[PBEsol] theta-Al2Cu (I4/mcm): entropy at 298.15 K = 84.42 J/(mol K)
[PET-OMAD-S (machine-learned potential)] D022 niobium trialuminide (NbAl3): entropy at 298.15 K = 94.72 J/(mol K)
[PBEsol] SrAl₂Te₄ (I422, no. 97): entropy at 298.15 K = 288.47 J/(mol K)
[PET-OMAD-S (machine-learned potential)] V₂Ru (I4/mmm, no. 139): entropy at 298.15 K = 76.14 J/(mol K)
[PBEsol] BaAs (P6̄m2, no. 187): entropy at 298.15 K = 90.88 J/(mol K)
[r2SCAN] tetragonal germanium monophosphide (GeP) (I4mm, no. 107): entropy at 298.15 K = 57.34 J/(mol K) [observed: GeP (C2/m): standard entropy = 61.1 J/(mol K) (298 K)]
[PET-OMAD-S (machine-learned potential)] Ba₂SrO₃ (P3̄m1, no. 164): entropy at 298.15 K = 207.84 J/(mol K)
[PET-OMAD-S (machine-learned potential)] PtSi (platinum monosilicide) (P4/nmm, no. 129): entropy at 298.15 K = 62.70 J/(mol K)
[PET-OMAD-S (machine-learned potential)] TaV₂N₃ (R32, no. 155): entropy at 298.15 K = 82.86 J/(mol K)
[PET-OMAD-S (machine-learned potential)] Al₃GaPAs₃ (R3m, no. 160): entropy at 298.15 K = 221.92 J/(mol K)
[PET-OMAD-S (machine-learned potential)] TaAl (P6̄m2, no. 187): entropy at 298.15 K = 60.26 J/(mol K)
[PBEsol] AgGaSe2 (P42/m): entropy at 298.15 K = 174.16 J/(mol K) [observed: AgGaSe2 (I-42d): standard entropy = 159.6 J/(mol K) (298 K, EMF)]
[PET-OMAD-S (machine-learned potential)] CaMg2Sb2 (P-3m1): entropy at 298.15 K = 181.25 J/(mol K)
[PET-OMAD-S (machine-learned potential)] CaMg3 (P63/mmc): entropy at 298.15 K = 139.76 J/(mol K)
[r2SCAN] Sc₂SbTe (P4/mmm, no. 123): entropy at 298.15 K = 148.36 J/(mol K)
[r2SCAN] CdAlBiS (R3m, no. 160): entropy at 298.15 K = 148.64 J/(mol K)
[PBEsol] AgAlO₂ (silver aluminium oxide) (P6₃/mmc, no. 194): entropy at 298.15 K = 72.12 J/(mol K)
[PET-OMAD-S (machine-learned potential)] GaAl2PAs2 (P3m1): entropy at 298.15 K = 167.64 J/(mol K)
[PET-OMAD-S (machine-learned potential)] HfSiC2 (P63mc): entropy at 298.15 K = 71.68 J/(mol K)
[PBEsol] MnFe (P6̄m2, no. 187): entropy at 298.15 K = 48.40 J/(mol K)
[r2SCAN] CsBr (P63/mmc), started as P63/mmc: entropy at 298.15 K = 116.22 J/(mol K) [observed: CsBr (cubic, Pm-3m): standard entropy = 117 J/(mol K)]
[PET-OMAD-S (machine-learned potential)] ordered BaS₀.₅Se₀.₅ (R3̄m, no. 166): entropy at 298.15 K = 86.90 J/(mol K)
[r2SCAN] PbAg₂S₂ (P3̄m1, no. 164): entropy at 298.15 K = 233.30 J/(mol K)
[PET-OMAD-S (machine-learned potential)] CdAlBiSe (R3m, no. 160): entropy at 298.15 K = 165.64 J/(mol K)